Simulation summary

At the r2SCAN level, half-Heusler HoAuPb shows a D(EF) with spin-orbit interaction of 0.06 per eV per atom.